Task: estimate the r2SCAN+U result for lead cobalt tungstate (C2/m, monoclinic).
Answer: average electron effective mass 1.40 m₀

Task: estimate the r2SCAN+rVV10 result for C$_{30}$H$_{36}$Br$_2$N$_2$O$_4$ (P-1, triclinic).
Answer: average electron effective mass 5.30 m₀

Task: estimate the LDA result for ScInN2 (P3m1).
Answer: average electron effective mass 0.22 m₀

Q: What does r2SCAN+U give for Ni$_3$Ti$_3$Te$_2$O$_{16}$ (Cm, monoclinic)?
A: The average electron effective mass is 3.50 m₀.

Task: estimate the r2SCAN+U result for MnP$_4$O$_{12}$ (P2$_1$, monoclinic).
Answer: average electron effective mass 9.50 m₀

Q: What does r2SCAN give for KTlRhF6 (P312)?
A: The average electron effective mass is 13.00 m₀.

Task: estimate the r2SCAN result for BaSeO$_3$ (barium selenite) (R3c, rhombohedral).
Answer: average electron effective mass 0.97 m₀

Q: What does r2SCAN give for BaSrTi2O6 (Fm-3m)?
A: The average electron effective mass is 0.62 m₀.

Task: estimate the r2SCAN result for KCa2InCl6 (R3).
Answer: average electron effective mass 0.74 m₀

Q: What does r2SCAN give for Li$_2$YLuS$_4$ (I-4m2, tetragonal)?
A: The average electron effective mass is 0.38 m₀.

Q: What does r2SCAN+rVV10 give for Ca(SCN)$_2$·4H$_2$O (P3$_2$21, trigonal)?
A: The average electron effective mass is 0.82 m₀.

Task: estimate the r2SCAN+U result for Rb$_2$NiOsO$_6$ (P-3m1, trigonal).
Answer: average electron effective mass 3.10 m₀

Q: What does r2SCAN give for weberite lead antimonate (Ima2, orthorhombic)?
A: The average electron effective mass is 0.86 m₀.

Task: estimate the r2SCAN result for Na$_2$Ca$_3$NpS$_6$ (C2/m, monoclinic).
Answer: average electron effective mass 6.10 m₀

Task: estimate the r2SCAN+rVV10 result for SOF$_2$ (thionyl fluoride) (P2$_1$/c, monoclinic).
Answer: average electron effective mass 7.00 m₀

Q: What does r2SCAN+D3(BJ) give for BaSrH3Br (C2/m) (remark: doubtful)?
A: The average electron effective mass is 0.53 m₀.

Q: What does r2SCAN+rVV10 give for Ag(BF$_4$)$_2$ (C2/m, monoclinic)?
A: The average electron effective mass is 12.00 m₀.

Task: estimate the BEEF-vdW result for LaGaOSeS (P21/m).
Answer: average electron effective mass 1.54 m₀

Task: estimate the PBEsol+D3(BJ) result for Li2AgBiI6 (R3).
Answer: average electron effective mass 0.68 m₀

Task: estimate the r2SCAN result for CH$_2$ClI (Pna2$_1$, orthorhombic) (-1% biaxial strain in the (001) plane).
Answer: average electron effective mass 1.33 m₀

Q: What does r2SCAN+rVV10 give for HgPdBr$_6$ (C2/m, monoclinic)?
A: The average electron effective mass is 1.10 m₀.

Q: What does HSE03 give for ordered PbS0.25Se0.25Te0.5 (R3m) (remark: doubtful)?
A: The average electron effective mass is 0.15 m₀.